At the PBEsol level, rhombohedral erbium oxyfluoride (remark: other calculations of this phase find no net moment) shows a net moment of 3.0 μB/formula unit.
According to r²SCAN+U, magnesium cobalt pyrophosphate (#2) has a net moment per formula unit of 0.00 μB.